First-principles data

| crystal | symmetry | functional | result |
|---|---|---|---|
| orthorhombic aluminum chromate | Pbcn | DFT-r2SCAN | volume of the conventional unit cell 770.4 Å³; number of atoms in the cell 68; volume per atom 11.33 Å³ |
| tetragonal AuCuGa₂Te₄ | I4̄2m | DFT-HSE06 | cell volume V (Z = 2) 460.2 Å³ |
| wurtzite beryllia | - | r2SCAN+D3(BJ) | unit cell volume (4 atoms) 27.21 Å³ |
| rhombohedral magnesium germanium nitride | R3̄m | DFT-PBEsol | unit-cell volume (hexagonal axes, 12 atoms) 113.7 Å³ |
| tetragonal MoPt | P4/mmm | HSE12s | cell volume V (2 atoms) 29.70 Å³ |
| hexagonal TiReTe₄ | P6̄m2 | rev-vdW-DF2 | conventional cell volume 157.6 Å³; number of formula units Z 1 |
| trigonal SnB₂O₃Cl₂ | P31m | rVV10 | unit cell volume (8 atoms) 107.8 Å³ |
| rhombohedral Mg₃Sb₂O₈ | R3̄m | OFR2 | cell volume V (hexagonal axes, Z = 3) 463.3 Å³ |
| rhombohedral cadmium cyanamide | R3̄m | vdW-DF3-opt1 | conventional cell volume (hexagonal axes, 12 atoms) 157.9 Å³; volume per atom 13.16 Å³ |
| cubic BaPbTi₂O₆ | Fm3̄m | SevenNet-0 (machine-learned potential) | volume of the conventional unit cell (Z = 4) 513.0 Å³ |
| tetragonal Sc₄Mn₄Pb₃Si | I4mm | MACE-MPA-0 (machine-learned potential) | unit cell volume (Z = 2) 474.5 Å³; volume per atom 19.77 Å³ |
| W | Im-3m | r2SCAN+rVV10 | unit cell volume (2 atoms) 31.78 Å³; volume per atom 15.89 Å³ |
| cubic Zr₂PdAu | Fm3̄m | HSE12s | cell volume 308.4 Å³; number of atoms in the cell 16 |
| antifluorite rubidium sulphide | - | DFT-PBEsol | cell volume (12 atoms) 452.7 Å³ |
| WMoS4 | P-3m1 | rev-vdW-DF2 | cell volume V 217.2 Å³; number of formula units Z 2 |
| rhombohedral Sr₉Pb₃Ir₈O₃₆ | R3 | DFT-r2SCAN | unit cell volume (hexagonal axes, 168 atoms) 2255 Å³ |
| Ag4Au2TaNbS8 | P-4m2 | PET-MAD-S 1.6 (machine-learned potential) | unit cell volume (16 atoms) 437.7 Å³ |
| NaZr27Bi18N18 | P3m1 | DFT-r2SCAN | unit cell volume 1306 Å³; number of formula units Z 1 |
| rhombohedral SrMgNiGa | R3m | DFT-r2SCAN | volume of the conventional unit cell (hexagonal axes) 279.3 Å³; number of atoms in the cell 12; volume per atom 23.28 Å³ |
| rhombohedral Li₂ScO₆Cl | R3̄ | SCAN+rVV10 | volume of the conventional unit cell (hexagonal axes) 269.6 Å³; number of atoms in the cell 30; volume per atom 8.988 Å³ |
| trigonal Na₃La₂Th | P3̄m1 | BEEF-vdW | unit cell volume 217.2 Å³; number of formula units Z 1; volume per atom 36.20 Å³ |
| hexagonal Rh₂SbTe₂ | P6₃/mmc | DFT-r2SCAN | cell volume V (Z = 2) 225.9 Å³ |
| monoclinic CuZr | Cm | DFT-r2SCAN | volume of the unit cell 277.7 Å³; number of formula units Z 8; volume per atom 17.35 Å³ |
| V(HF2)F2 | C2/c | DFT-r2SCAN | conventional cell volume 298.8 Å³; number of atoms in the cell 24 |
| orthorhombic Cs₃RbOI₂ | Immm | DFT-PBEsol | unit-cell volume 612.6 Å³; number of formula units Z 2 |
| TiPd4Zn3 | Pmma | DFT-r2SCAN | cell volume 229.1 Å³; number of atoms in the cell 16 |
| orthorhombic Ir₅Co₃Al₈ | Amm2 | DFT (LDA) | cell volume 397.3 Å³; number of formula units Z 2 |
| cubic BaBi₂ | Fd3̄m | r2SCAN+SOC | volume of the unit cell 888.5 Å³; number of atoms in the cell 24 |
| CaAuAs | P63/mmc | DFT-PBEsol | unit cell volume (Z = 2) 130.9 Å³ |
| orthorhombic NbMoSi₄ | Cmme | DFT-PBEsol | volume of the unit cell (24 atoms) 333.7 Å³ |
| trigonal InAlP₂ | P3m1 | MACE-MPA-0+D3(BJ) (machine-learned potential) | unit-cell volume (4 atoms) 91.66 Å³ |
| cubic GaAl₃P₄ | P4̄3m | r2SCAN+rVV10 | cell volume V 163.0 Å³; number of atoms in the cell 8 |